First-principles data

compound; symmetry; theory; result
Sn3TiO8; Immm; r2SCAN; "cell volume 280.3 Å³; number of formula units Z 2"
AgBC4P2N2; Cmm2; PET-MAD-S 1.6 (machine-learned potential); "cell volume 450.1 Å³; number of atoms in the cell 20"
Co2Ta2Hf3; C2/m; MACE-MPA-0 (machine-learned potential); cell volume (Z = 2) 242.9 Å³
NiCo2Ru6Nb3; Pmm2; PET-OMat-S (machine-learned potential); "cell volume 168.0 Å³; number of atoms in the cell 12"
cubic perovskite ZnAgF3; -; SCAN; "cell volume 62.45 Å³; number of atoms in the cell 5"
Sn3Ge2C; P3m1; revPBE; cell volume (6 atoms) 147.6 Å³
Li3TlTiSe4; P-43m; r2SCAN+rVV10; cell volume (Z = 1) 252.2 Å³
Co4Ru; I4/m; PBEsol; "cell volume 107.3 Å³; number of formula units Z 2; volume per atom 10.73 Å³"
TiMn2Ag2Se6; P-31m; PBEsol; "cell volume 221.0 Å³; number of formula units Z 1"
HfZrO2Se2; R3; r2SCAN; "cell volume (hexagonal axes) 1187 Å³; number of formula units Z 12; volume per atom 16.48 Å³"
BiTl2K; Fm-3m; PBEsol; "cell volume 509.4 Å³; number of formula units Z 4"
PtIr3Hf12; Fm-3; PBEsol; "cell volume 1195 Å³; number of formula units Z 4"
PbCd2Se2Te; P3m1; r2SCAN; "cell volume 160.3 Å³; number of formula units Z 1"
Cu2Al2Se3S; C2; r2SCAN+rVV10; "cell volume 328.2 Å³; number of atoms in the cell 16; volume per atom 20.51 Å³"
In2PSb; Cm; SevenNet-l3i5 (machine-learned potential); "cell volume 500.3 Å³; number of formula units Z 4"
Sn6PtSr2; P-3m1; r2SCAN; "cell volume 242.8 Å³; number of atoms in the cell 9"